Simulation summary

Task: estimate the r²SCAN+rVV10 with HSE06 band edges result for a V<sub>Te</sub> center in Cu<sub>2</sub>ZrTe<sub>3</sub> in C2/m (4i site at (0.42, 0, 0.64)) (remark: further charges may be stable).
Answer: transition level above valence band (+2/+1) 0.15 eV and transition level below conduction band (+2/+1) 0.15 eV

Q: What does r²SCAN with HSE06 band edges give for a Si<sub>Ga</sub> center in Zn<sub>2</sub>GaPN<sub>4</sub> in I-4?
A: The transition level above valence band (+1/0) is 3.84 eV and the transition level below conduction band (+1/0) is 0.04 eV.